Simulation summary

| crystal | symmetry | case | theory | result |
|---|---|---|---|---|
| Cs2NaGaAs2 | Ibam, No. 72 | - | r2SCAN | electronic permittivity by r2SCAN 6.62 |
| Nd3Cu4Ge4 | Immm | (011) surface | RPBE | adsorption energy of H by RPBE -0.14 eV |